Calculated properties

half-Heusler HfPdSn (F-43m) was studied in r2SCAN, where its cell volume (Z = 4) equals 253.2 Å³ and its volume per atom equals 21.10 Å³.